DFT results

DFT-PBE gives KBeAlF6 [F-43m] a unit cell volume of 401.4 Å³ and a number of formula units Z of 4.
DFT-r2SCAN gives ScCdGe [P63mc] a unit cell volume (6 atoms) of 118.0 Å³.
DFT-r2SCAN predicts that tetragonal ZrOS [P4/nmm] has a unit cell volume of 82.68 Å³ and a number of formula units Z of 2.
PBE+D3(BJ) predicts that Nb2PdS6 [C2/m] has a unit cell volume of 332.1 Å³ and a number of atoms in the cell of 18.